With r2SCAN meta-GGA, we obtain for Bi4CsTeV3 in #191 a volume of the unit cell (9 atoms) of 275.3 Å³. Calculations on GeSi2Sn in #51 with GFN1-xTB (tight binding) yield a conventional cell volume of 198.7 Å³ and a number of formula units Z of 2. With GGA-PBEsol, we obtain for O3SrTi in #99 a volume of the conventional unit cell (5 atoms) of 59.09 Å³. Calculations on CaPtAl4Si2 in P-3m1 with r2SCAN meta-GGA yield a cell volume V (Z = 3) of 474.0 Å³ and a volume per atom of 19.75 Å³. Calculations on As2Se5Sn in #1 with r2SCAN+D3(BJ) yield a conventional cell volume (Z = 1) of 246.9 Å³. With PET-OMat-S (machine-learned potential), we obtain for Au2CuAgS8 in P2 a unit cell volume (12 atoms) of 246.7 Å³. Calculations on TiMg in P4/nmm with GGA-PBEsol yield a unit-cell volume of 76.14 Å³ and a number of atoms in the cell of 4. With LAK, we obtain for Pt7Sn in #225 a cell volume (Z = 4) of 529.2 Å³.